Computed values

Q: What does r2SCAN meta-GGA give for cubic PdAgZnGa [F-43m] (remark: metallic, and in good metals electrons carry most of the heat)?
A: The Pugh ratio (K/G) is 4.56, the P-wave velocity VP is 4.20 km/s, the transverse sound velocity is 1.73 km/s, the average sound velocity is 1.96 km/s, the Debye temperature is 237 K and the theoretical minimum κL is 0.70 W/m·K.